NiCo₃ (R3̄m), (0001) in-plane biaxial strain of +1.5% / PBEsol / net magnetization 1.42 μB/atom
Na4SmTm3Te8 (R-3m) / HSE06 (remark: 4f levels left out) / theoretical band gap including spin-orbit coupling 1.47 eV
GaIn₃SbAs₃ (Amm2), (100) in-plane biaxial strain of +2.4% / PBEsol / mean atomic volume 29.2 Å³ per atom
InCu₅Sc₁₂ (Immm) / r2SCAN / formation energy -0.23 eV atom⁻¹
Zn₂Cu₄Si₂Se₅S₃ (P1), sheared by +2.25% between the [001] and [100] axes / r2SCAN (remark: doubtful) / static dielectric constant ε0 9.6
Ni₂MgY₂ (Cmmm) / r2SCAN / g(EF) 0.69 per eV per atom
RhAsS (Pca2₁) / r2SCAN (remark: signs depend on the cell's orientation) / bare electronic contribution to r33 0.02 pm/V / bare electronic contribution to r42 0.21 pm/V / bare electronic contribution to r23 0.21 pm/V / bare electronic contribution to r13 -0.06 pm/V / bare electronic contribution to r51 -0.06 pm/V
Y₄SeTe₅ (C2/m) / r2SCAN / lowest optical phonon frequency at Γ (imaginary shown as negative) 44.92 cm^-1
VTl₃S₄ (I4̄3m), mobile holes (h⁺) / HSE06 + spin-orbit coupling / Seebeck coefficient α for a doping density of 1e+18/cm³ at room temperature 740 μV/K / Seebeck coefficient α for a doping density of 1e+19/cm³ at room temperature 542 μV/K / Seebeck coefficient α for a doping density of 1e+20/cm³ at room temperature 345 μV/K / Seebeck coefficient α for a doping density of 1e+21/cm³ at room temperature 160 μV/K
ZnGaInO₄ (R3m), uniaxial strain ∥ [112̄0]: -3% / PBEsol (remark: doubtful) / static dielectric constant ε0 11.4
3C-SiC, V_Si–Hᵢ pair / r2SCAN (remark: v_Si–H_i can rearrange into a lower defect) / (0/-1) charge transition level above the VBM 1.12 eV
Sn₃Ge₃Se₅Te (P1) / HSE06 / theoretical largest eigenvalue gap in the neighborhood of the Fermi level 0.435 eV / theoretical E_LUMO − E_HOMO 0.435 eV
AlEuH₅ (P2₁2₁2₁) / r2SCAN / a-axis electron effective mass 0.43 m_0 / electron effective mass along b 0.58 m_0 / electron effective mass along c 1.7 m_0
Nb₃TaLi₄O₁₂ (R3), point defect Ti_Nb, Wyckoff position 3a (0, 0, 0.86) / r2SCAN with HSE06 band edges / (+3/+2) charge transition level above the VBM 1.01 eV / (+3/+2) charge transition level below the CBM 4.03 eV
FeK₆Sb₅S₁₂ (C2) / r2SCAN+rVV10 / B0 19 GPa
ZnO, partner: Ag(001) / r2SCAN+rVV10 / DFT (r2SCAN+rVV10) work of adhesion to the silver (001) surface 1.33 J/m2 / ratio of work of adhesion to work of cohesion for the interface with Ag(001) (DFT, r2SCAN+rVV10) 0.52 / interface energy with Ag(001) (r2SCAN+rVV10) 1.25 J/m2
Cs₂GeCl₂Br₂ (I4/mmm) / mBEEF / mean atomic volume 37.6 Å³ per atom
PuScNaCl₆ (P3̄1c) / r2SCAN+rVV10 shifted to the HSE06 gap / refractive index for 589 nm light polarised normal to the c axis 1.70 / refractive index along the c axis at 589 nm 1.84
Sc3Mg (P63/mmc) / r2SCAN / CIE 1976 lightness 77 / a* value -4 / CIELAB b* 0.00 / CIELAB chroma C* 4
ZnCuNi (I4mm) / r2SCAN / product of resistivity and electron mean free path along the least favourable axis 9.39 ×10⁻¹⁶ Ω m²
Ge, As_Ge–Hᵢ pair / HSE06 / Eb (p-type limit, EF = Ev, > 0 is attractive) 0.01 eV / Eb (EF = Ev + Eg/2, > 0 is attractive) 0.76 eV / Eb (n-type limit, EF = Ec, > 0 is attractive) 0.90 eV / Eb (neutral defects, > 0 is attractive) 1.42 eV
BiMg₂SrSb (P3m1) / r2SCAN+rVV10 shifted to the HSE06 gap / refractive index for 589 nm light polarised normal to the c axis 3.87 / refractive index along the c axis at 589 nm 3.93
SnZnBaS₄ (Fdd2), point defect V_Sn, Wyckoff site 16b, x = 0.07, y = 0.38, z = 0.29, growth conditions minimizing the defect formation energy / r2SCAN+rVV10 with HSE06 band edges (remark: further charges may be stable) / formation energy in the -4 charge state with the Fermi level at the valence band maximum 12.54 eV
Na2PdSeS (Cmc21) / r2SCAN / energy above the convex hull 5 meV per atom / E_coh 3.32 eV atom⁻¹ / volumetric mass density 4.11 g cm⁻³
WSrON₂ (P1), point defect Ce_Sr, Wyckoff position 1a (0.74, 0.77, 0.75) / r2SCAN with HSE06 band edges (remark: further charges may be stable) / (+2/+1) charge transition level above the VBM 0.95 eV / (+2/+1) charge transition level below the CBM 0.46 eV
InAuCs₂H₆ (Cm) / PBEsol / In-site bond length averaged over the 4 nearest neighbours 1.775 angstrom
beta-MoGe2 (I4/mmm) / r2SCAN / mean linear CTE at room temperature 9.4 10⁻⁶/K / linear thermal expansivity α averaged over the range 300–1000 K 10.0 10⁻⁶/K / coefficient of thermal expansion at room temperature in the full quasiharmonic approximation 9.9 10⁻⁶/K / thermal expansivity due to electrons 0.1 10⁻⁶/K / average Gruneisen parameter at room temperature 1.90 / isochoric temperature derivative of pressure at room temperature 4.9 MPa/K
Pd₂MgSi (Pnma) / r2SCAN / zz component of the Mg electric-field-gradient tensor in its principal axis system 0.69 ×10²¹ V/m² / ηQ(Mg) 0.88 / modulus of the magnesium nuclear quadrupole coupling e²Qq/h 3.32 MHz / position of the highest-frequency peak in the magnesium NQR spectrum 0.896 MHz / zz component of the Pd electric-field-gradient tensor in its principal axis system -4.86 ×10²¹ V/m² / ηQ(Pd) 0.80
GaFr₃O₃ (C2/m) / r2SCAN+rVV10 / formation energy -1.69 eV atom⁻¹
40.8La₂O₃–59.2HfO₂ glass (mol%) / r2SCAN+rVV10 (remark: a learned potential made the glass; this method failed its lab check; its conductivities tend to be low) / AF thermal conductivity at 600 K 0.833 W m-1 K-1
BiSn₂Ba₈ (C2/m) / r2SCAN / mean atomic volume 48.6 Å³ per atom
Ru₂Ta (Cmmm) / r2SCAN / unscreened free-electron (Drude) plasma energy 6.36 eV / unscreened plasma energy (minimum over polarisation directions) 4.77 eV / energy of the lowest plasmon mode 10.63 eV / absorptance averaged over the solar spectrum in the opaque limit 35 % / visible transmittance T_vis at a film thickness of 10 nm 14 % / hyperbolic bandwidth 0.00 eV